Simulation summary

Calculations on the Hf-Au-Zn compound HfAu4Zn5 (space group P4/mmm) with r²SCAN yield a ħω_p of 6.45 eV, a root-mean-square Fermi velocity of 8.49 ×10⁵ m/s, a λ × ρ0 of 10.6 ×10⁻¹⁶ Ω m², a plasma frequency along the direction where it is lowest of 5.98 eV, a largest principal value of ωp of 6.67 eV and a figure of merit ρλ along the optimal transport axis of 9.52 ×10⁻¹⁶ Ω m².